First-principles data

La4Co2Sn in Cc; r2SCAN meta-GGA; La 5d PDOS at E_F (states/eV/La atom): 0.47; La 4f PDOS at E_F (states/eV/La atom): 0.051; Co 3d PDOS at E_F (states/eV/Co atom): 0.36; Sn 5s PDOS at E_F (states/eV/Sn atom): 0.013; Sn 5p PDOS at E_F (states/eV/Sn atom): 0.34
rhombohedral BaSrPtSi in R3m; MACE-MPA-0 (machine-learned potential); bulk modulus B: 20 GPa
monoclinic Tl2PaBr6 in P21/c; r2SCAN+rVV10; n(Br 4p) per atom summed over filled states: 5.2; normalized first moment of the occupied Br 4p projected density of states about the VBM: -3.44 eV
tetragonal Fe2CoAl in P4/nmm; r2SCAN meta-GGA; bulk modulus B: 164 GPa
amorphous Al80Si12B8 oxynitride with 27% N; r2SCAN+rVV10 (remark: a learned potential made the glass); harmonic specific heat at 100 K: 0.213 kJ/(kg K); harmonic specific heat at 150 K: 0.383 kJ/(kg K); harmonic specific heat at 200 K: 0.538 kJ/(kg K); harmonic specific heat at 250 K: 0.669 kJ/(kg K); harmonic specific heat at 300 K: 0.774 kJ/(kg K); harmonic specific heat at 400 K: 0.925 kJ/(kg K)
tetragonal VPd9Cu2 in P4/mmm; r2SCAN + spin-orbit coupling; magnetocrystalline anisotropy constant: 0.13 MJ/m³; magnetocrystalline anisotropy energy: 0.13 meV per magnetic atom
diamond cubic Si in Fd-3m, Zn on Si's site next to interstitial H; HSE06 hybrid DFT; association energy for p-type limit, E_F = E_v (energy cost of separating the pair): 1.10 eV; association energy for E_F = E_v + E_g/2 (energy cost of separating the pair): 1.74 eV; association energy for n-type limit, E_F = E_c (energy cost of separating the pair): 1.10 eV; association energy for neutral pair from neutral constituents (energy cost of separating the pair): 2.05 eV
rhombohedral ZnPtF6 in R-3, F vacancy defect (VF); r2SCAN with HSE06 band edges; donor level (+1/0) above E_v: 1.19 eV; donor level (+1/0) below E_c: 3.17 eV; acceptor level (0/-1) above E_v: 3.31 eV; acceptor level (0/-1) below E_c: 1.05 eV
orthorhombic ordered Ba0.75Sr0.25Ag in Pmm2; r2SCAN meta-GGA; elastic shear modulus: 11.6 GPa; Young's modulus E: 29.9 GPa; Poisson's ratio ν: 0.29; crystal density: 5.47 g/cm^3; bulk modulus (K): 23.6 GPa; universal elastic anisotropy index: 0.34
K6MnSe4 in P63mc; r2SCAN+rVV10; band gap pressure coefficient: 40.4 meV/GPa; computed hydrostatic deformation potential of the gap (dE_g/dlnV): -0.89 eV; computed volume deformation potential of the minimum direct band gap: -0.84 eV; normalized volume derivative of the magnetic moment, (V/M)(dM/dV): 0.02; bulk modulus (K): 22.0 GPa
Cr3W(PO4)6 in P1; r2SCAN+U shifted to the HSE06 gap; refractive index at 589 nm for light polarized at 29° to a: 2.65; refractive index at 589 nm at 11° to the c axis: 2.79; index of refraction at 52° to the b-axis for a wavelength of 589 nm: 2.86
monoclinic AcInSe3 in C2/m; r2SCAN+rVV10; computed bandgap energy: 1.6 eV
monoclinic Tl3Y2USe6 in C2/m; r2SCAN+rVV10; energy above the ground-state hull: 8 meV/atom; cohesive energy per atom: 4.63 eV/atom; crystal density: 7.14 g/cm^3; formation energy E_f calculated with spin–orbit coupling (SOC): -1.420 eV/atom
CdI2-type CoBr2 (10-11) surface, outermost layer Br, subsurface Co, from the bulk band edges; HSE06 hybrid DFT; E_vac − E_CBM: 4.4 eV
tetragonal Pd7AuAs2 in I4/mmm; r2SCAN meta-GGA; absorption cross section per particle volume (C_abs/V) for a small sphere immersed in water, 400 to 700 nm: 19 μm²/μm³; absorption cross section per particle volume (C_abs/V) for a small sphere immersed in water, 700 to 1350 nm: 5.9 μm²/μm³
hexagonal ScAuAl in P-62c; r2SCAN meta-GGA; bulk modulus B: 115 GPa
tetragonal BaIr4Si4 in I4/m; r2SCAN meta-GGA; barium electric field gradient (V_zz): 6.37 ×10²¹ V/m²; (V_xx − V_yy)/V_zz at the Ba site: 0.00; magnitude of the Ba quadrupole coupling constant: 36.3 MHz; highest NQR transition frequency for Ba: 18.2 MHz; silicon electric field gradient (V_zz): 4.47 ×10²¹ V/m²; (V_xx − V_yy)/V_zz at the Si site: 0.83
monoclinic ordered Cs0.4Li0.6I in C2/m; r2SCAN and r2SCAN+rVV10; wavenumber of the highest-lying longitudinal polar phonon: 334 cm-1
rhombohedral (CS2)(S12) in R-3m; r2SCAN+rVV10; energy above the ground-state hull: 65 meV/atom; cohesive energy per atom: 3.32 eV/atom; crystal density: 2.01 g/cm^3
MgNi5P in P4/mmm; r2SCAN meta-GGA; Re(ε) at 633 nm: -9.5; ε″(633 nm): 23
tetragonal CaMg30VO32 in P4/mmm; r2SCAN+U; net magnetization: 0.0 μB/atom
rhombohedral Ba3MnUS6 in R-3c; r2SCAN+rVV10; root mean square atomic displacement (Ba, ∥ c, 298 K): 0.096 Å; r.m.s. amplitude of thermal vibration of Ba transverse to the c-axis at T = 298 K: 0.095 Å; root mean square atomic displacement (Mn, ∥ c, 298 K): 0.089 Å; r.m.s. amplitude of thermal vibration of Mn transverse to the c-axis at T = 298 K: 0.109 Å; root mean square atomic displacement (U, ∥ c, 298 K): 0.072 Å; r.m.s. amplitude of thermal vibration of U transverse to the c-axis at T = 298 K: 0.083 Å
alpha-AlF3 in R-3c, Be on Al's site, in the growth that favours it most; r2SCAN with HSE06 band edges (remark: further charges may be stable); defect formation energy at the valence band maximum (q = 0): 1.62 eV; defect formation energy at the valence band maximum (q = -1): 5.35 eV
orthorhombic C10H8CdN6S2 in Cmce; r2SCAN+rVV10; conduction-band mass along the layers: 1.8 mₑ; m_e* (DOS): 4.3 mₑ; effective density of states in the conduction band at 300 K: 2.2e+20 cm⁻³; energy separation to the next conduction band: 0.03 eV; hole effective mass: 4.6 mₑ; m_h* (∥ layers): 3.9 mₑ
CaNpVO6 in P21/c; r2SCAN+U; energy above the ground-state hull: 32 meV/atom; crystal density: 5.68 g/cm^3
trigonal LiCu4S4 in P-3m1; GGA-PBEsol; D(E) averaged from about 0.2 eV below to about 0.2 eV above E_F: 0.248 states/eV per atom
tetragonal Mg2CdZn2Se5 in I-4m2; SevenNet-0 (machine-learned potential); c44: 22.19 GPa; Hill-averaged Poisson ratio: 0.346; longitudinal acoustic velocity (polycrystalline average): 4.042 km s⁻¹; v_t (polycrystal): 1.962 km s⁻¹; Debye temperature Θ_D from the average sound velocity: 221.0 K
tetragonal Mn2Fe3Al4 in I4/mmm; r2SCAN meta-GGA; r2SCAN full-QHA average linear CTE at 300 K: 12.2 ppm/°C; fraction of the positive contribution to thermal expansion canceled by modes with negative Grüneisen parameters at 300 K (r2SCAN): 0.00 %; absolute deviation of the average CLTE at 300 K from 21 × 10⁻⁶/K, calculated with r²SCAN: 9.4 ppm/°C
trigonal ordered In0.25Al0.75Sb in P3m1, +3% equibiaxial strain in (11-20); r2SCAN meta-GGA; frequency of the lowest Γ-point optical mode (negative values denote imaginary frequencies): 35.95 cm-1
tetragonal La2Au3Al4Sn in P-4m2; r2SCAN meta-GGA; computed bandgap energy: 0.0 eV
tetragonal Al3Si11C10N4 in P-4m2, dilute Cu solute; GGA-PBEsol; solution energy of Cu: -0.22 eV; solution energy of Cu at the solubility limit: -0.07 eV; relaxation volume of the Cu solute: 4.0 Å³; ΔH_sol(saturation) − ΔH_sol(elemental reference): 0.16 eV
monoclinic Cu2Ga2TeS3 in C2; r2SCAN+rVV10; crystal density: 5.01 g/cm^3; formation energy ΔE_cp relative to the most competing phases: 40 meV/atom; cohesive energy per atom: 3.83 eV/atom